Computed values

r2SCAN meta-GGA gives Ta3AlC2 (P63/mmc, no. 194) a cell volume of 158.3 Å³ and a number of formula units Z of 2.
r2SCAN meta-GGA predicts that Nb4Co7Ga4 (I-42m, no. 121) has a unit-cell volume (Z = 2) of 403.2 Å³.